First-principles data

| compound | space group | system | theory | vacuum work function [eV] |
|---|---|---|---|---|
| Ti₇WN₈(111) surface | Fm-3m | top layer a half-occupied layer of Ti, then 4 N | r²SCAN | 3.77 |
| ThPtIn | P-62m | (11-21) surface, ending in PtIn over Th | r²SCAN | 3.95 |